crystal  space group  theory  result
CsCoS2  C2/m, monoclinic  r2SCAN+rVV10  hole effective mass along the b axis 1.1 m₀; valence-band hole effective mass at an angle of 2° to c 4.1 m₀
KLiPuSe3  Cmcm, orthorhombic  r2SCAN+rVV10  maximum spin moment within an atomic sphere 4.18 Bohr magnetons
Ba3In8Al3  C2/m  r²SCAN  Drude plasma frequency 3.74 eV; rms band velocity at the Fermi level 6.34 ×10⁵ m/s; ρλ 23.9 ×10⁻¹⁶ Ω m²; lowest Drude plasma frequency 3.00 eV; maximum plasma frequency 4.26 eV; ρλ product along the best axis 20.8 ×10⁻¹⁶ Ω m²
Sc2SSe2  Immm, orthorhombic  mBJ  directional harmonic mean hole mass ⟨1/m_h*⟩⁻¹ 0.397 m₀